First-principles data

With DFT (r2SCAN), we obtain for CaNbO₃ [Pnma] (wavelength: 633, thickness: 10) a difference in %R between polarizations (λ = 633 nm) of 34 points.